Task: estimate the r2SCAN result for BeB2C2 [No. 9].
Answer: volume 8 Å³ per atom

Q: What does r2SCAN give for Ni5As [C2/m]?
A: The mean Bader basin volume (Ni) is 10.4 Å³ and the mean Bader basin volume (As) is 13.8 Å³.

Q: What does r2SCAN+D3(BJ)-ATM give for BaSr2Cu3O6 [C2/m]?
A: The formation energy is -1.9 eV per atom.

Task: estimate the r2SCAN result for ordered Hg0.375Cd0.625S [No. 160].
Answer: density 5.752 g/cm³, mean distance to the nearest neighbour 2.550 Å, lattice constant a 4.173 Å, lattice constant c 81.58 Å and mean distance from the Hg site to its 4 nearest neighbours 2.564 Å

Q: What does evGW0@r2SCAN give for ordered GeSe0.25Te0.75 [No. 6] (-0.8% uniaxial strain along [100])?
A: The calculated smallest direct gap is 0.410 eV.

Q: What does HSE06 give for CoSbTe [No. 31]?
A: The calculated band gap with spin-orbit coupling is 0.00 eV.

Task: estimate the BLYP result for Ge4Sn2S3Se3 [No. 8].
Answer: calculated band gap 0.2 eV

Q: What does r2SCAN give for MnPd2Cu2Au [No. 26]?
A: The states at the Fermi level per eV per atom of its element (Mn 3d) is 0.21, the states at the Fermi level per eV per atom of its element (Pd 4d) is 0.19, the states at the Fermi level per eV per atom of its element (Cu 3d) is 0.11 and the states at the Fermi level per eV per atom of its element (Au 5d) is 0.051.

Task: estimate the HSE06 result for orthorhombic molybdenum monoboride (+1.6% biaxial strain in the (001) plane, other dimensions held).
Answer: lowest optical phonon at the zone centre (negative if imaginary) 179.2 cm⁻¹

Task: estimate the HSE06 result for Cu2Al2Te3S [No. 5].
Answer: electronic permittivity 7.37, refractive index 2.71, birefringence 0.013, reflectance below the gap 0.213 and electronic polarisability 31.9 Å³ per formula unit

Q: What does r2SCAN give for CaGa2Ge2 [No. 164]?
A: The mean Bader basin volume (Ca) is 14.5 Å³, the mean Bader basin volume (Ga) is 18.6 Å³ and the mean Bader basin volume (Ge) is 28.2 Å³.

Task: estimate the PBEsol result for germanium diselenide [No. 152] (remark: without LO-TO splitting).
Answer: highest zone-center phonon 277 cm⁻¹